{"compound": "ErP₂Se₆Tl", "space_group": "P2₁", "method": "r2SCAN+rVV10", "bulk modulus [GPa]": 30}
{"compound": "AlRuTi₆", "space_group": "C2/m", "method": "DFT (r2SCAN)", "bulk modulus [GPa]": 129}
{"compound": "Na3AsS4", "space_group": "I-43m", "method": "r2SCAN+rVV10", "bulk modulus [GPa]": 28}
{"compound": "Sr2Ag5Zn5", "space_group": "Pmmm", "method": "DFT (r2SCAN)", "bulk modulus [GPa]": 68}
{"compound": "GdLu7O12", "space_group": "I212121", "method": "DFT (r2SCAN)", "bulk modulus [GPa]": 160}
{"compound": "SnTi₅", "space_group": "Cmmm", "method": "DFT (r2SCAN)", "bulk modulus [GPa]": 118}
{"compound": "AuCuLaMg", "space_group": "R3m", "method": "PET-MAD-S 1.6 (machine-learned potential)", "bulk modulus [GPa]": 67}
{"compound": "quadruple perovskite Cu₃Fe₄NdO₁₂", "method": "r2SCAN+U", "bulk modulus [GPa]": 208}
{"compound": "HfIrScZn", "space_group": "F-43m", "method": "DFT (r2SCAN)", "bulk modulus [GPa]": 150}
{"compound": "In₃Ti₂", "space_group": "Fdd2", "method": "PET-OMat-S (machine-learned potential)", "bulk modulus [GPa]": 78}
{"compound": "ordered LaGe₀.₇₅Si₀.₂₅", "space_group": "Pmm2", "method": "DFT (r2SCAN)", "bulk modulus [GPa]": 68}
{"compound": "Cu₄Er₃Si₄", "space_group": "Immm", "method": "DFT (r2SCAN)", "bulk modulus [GPa]": 119}
{"compound": "CoLa₃Sn", "space_group": "P-1", "method": "DFT (r2SCAN)", "bulk modulus [GPa]": 44}
{"compound": "AlLaZn", "space_group": "C2/m", "method": "DFT (r2SCAN)", "bulk modulus [GPa]": 56}
{"compound": "Y2NiCuC", "space_group": "P4/mmm", "method": "DFT (PBEsol)", "bulk modulus [GPa]": 112}
{"compound": "PS₂Sc₃", "space_group": "Immm", "method": "DFT (r2SCAN)", "bulk modulus [GPa]": 103}
{"compound": "CdO₈S₂Sr", "space_group": "P-3m1", "method": "DFT (PBEsol)", "bulk modulus [GPa]": 68}
{"compound": "(ClF2)(PF6)", "space_group": "P-1", "method": "r2SCAN+rVV10", "bulk modulus [GPa]": 18}
{"compound": "beta-MoNi₄", "method": "DFT (PBEsol)", "bulk modulus [GPa]": 252}
{"compound": "MnSn2TaO8", "space_group": "Immm", "method": "MACE-MPA-0 (machine-learned potential)", "bulk modulus [GPa]": 171}
{"compound": "B₄Co₅Dy₂", "space_group": "Fmmm", "method": "DFT (r2SCAN)", "bulk modulus [GPa]": 196}
{"compound": "MoO₂Y₂", "space_group": "I4/mmm", "method": "DFT (PBEsol)", "bulk modulus [GPa]": 82}
{"compound": "CoIr₂Nb", "space_group": "Ama2", "system": "at the lattice parameters of WIr₂Co", "method": "DFT (PBEsol)", "bulk modulus [GPa]": 355}
{"compound": "Cu2MgGeS2Te2", "space_group": "C2", "method": "SevenNet-l3i5 (machine-learned potential)", "bulk modulus [GPa]": 59}
{"compound": "ordered Mg₇Hf₀.₅Zr₀.₅", "space_group": "Pm", "method": "DFT (r2SCAN)", "bulk modulus [GPa]": 47}
{"compound": "Ag₄Ga₂Zn₅", "space_group": "P2/m", "method": "DFT (r2SCAN)", "bulk modulus [GPa]": 91}
{"compound": "Ru3Cu2", "space_group": "R-3m", "method": "SevenNet-l3i5 (machine-learned potential)", "bulk modulus [GPa]": 204}
{"compound": "RbVTe3", "space_group": "C2221", "method": "DFT (r2SCAN)", "bulk modulus [GPa]": 19}
{"compound": "ordered NbSe₀.₅S₁.₅", "space_group": "P3m1", "method": "r2SCAN+rVV10", "bulk modulus [GPa]": 50}
{"compound": "BaMo₆S₃Te₃", "space_group": "P-6", "method": "r2SCAN+rVV10", "bulk modulus [GPa]": 47}
{"compound": "Ni₄Sc₃Ti", "space_group": "P4/mmm", "method": "DFT (r2SCAN)", "bulk modulus [GPa]": 127}
{"compound": "In₂NiRh", "space_group": "Fm-3m", "method": "DFT (PBEsol)", "bulk modulus [GPa]": 156}